Computed values

| formula | space group | method | reflectance at 450 nm [%] | reflectance at 550 nm [%] | reflectance at 633 nm [%] | reflectance at 650 nm [%] |
|---|---|---|---|---|---|---|
| Ag₃PtTi₈ | P4/mmm, no. 123 | r²SCAN | 59 | 59 | 59 | 60 |
| Ca3Al2Si2 | Immm | r²SCAN | 44 | 44 | 44 | 44 |
| PdIrLa₂C | P4/mmm, no. 123 | r²SCAN | 50 | 51 | 54 | 55 |
| Sn₄AgRh₃Sr₂ | P-4m2, no. 115 | r²SCAN | 43 | 58 | 59 | 60 |
| NiPt3 | I4/mmm | r²SCAN | 66 | 74 | 75 | 75 |
| W₄V₅Ta | P4/mmm, no. 123 | r²SCAN | 55 | 55 | 54 | 54 |
| AlPd₂MgBa₂ | Ibam, no. 72 | r²SCAN+rVV10 | 56 | 57 | 65 | 66 |
| InNb₄B₂As | P-6m2, no. 187 | r²SCAN | 49 | 48 | 48 | 48 |
| Mn4NiIrAl2 | P-4m2 | r²SCAN | 45 | 44 | 48 | 49 |
| AlIn₂Pt₂PdHf₃ | Amm2, no. 38 | r²SCAN | 54 | 55 | 54 | 53 |
| LaPtIn2 | Cmcm | r²SCAN | 54 | 56 | 56 | 55 |
| Sc2MgHf2 | P-3m1 | r²SCAN | 60 | 54 | 55 | 54 |
| NiMgGe₃ | Cmmm, no. 65 | r²SCAN | 53 | 53 | 55 | 56 |
| La2RuIr3As4 | P-4m2 | r²SCAN | 42 | 46 | 45 | 45 |
| Ga₅AuY | P4/mmm, no. 123 | r²SCAN | 66 | 67 | 63 | 62 |
| PaK₈O₆ | R-3, no. 148 | r²SCAN+rVV10 | 13 | 7 | 6 | 6 |